At the r2SCAN level, Mg3Ta2O8 [Cmce] shows a highest infrared-active longitudinal optical mode frequency of 892 cm-1.